Computed values

amorphous Hf2Si2O5N2, Nb on Hf's site, mean over sites
functional: HSE06 hybrid DFT
remark: this method failed its lab check in oxides; a learned potential made the glass
effective correlation energy U (charge 0): 0.94 eV

a-Si₃N₄, Ag interstitial, mean across sites
functional: HSE06 hybrid DFT
remark: this method failed its lab check in oxides; a learned potential made the glass; only 1 of 6 sites gave a value
effective correlation energy U (charge +2): 0.67 eV
effective correlation energy U (charge +1): 3.28 eV

a-TaO (atomic ratio Ta:O = 28.6:71.4), C interstitial, mean across sites
functional: HSE06 hybrid DFT
remark: this method failed its lab check; a learned potential made the glass
effective correlation energy U (charge +1): -0.32 eV
effective correlation energy U (charge 0): 0.19 eV
effective correlation energy U (charge -1): -0.15 eV
effective correlation energy U (charge -2): 0.46 eV
effective correlation energy U (charge -3): -0.95 eV